DFT results

Crystal	Symmetry	Functional	Result
Hf4TiN4 (hafnium titanium nitride)	I4/m	r2SCAN meta-GGA	unit cell volume 223.9 Å³; number of atoms in the cell 18
intermetallic CoCu3	Cmmm	EAM (force field)	unit cell volume (Z = 2) 96.77 Å³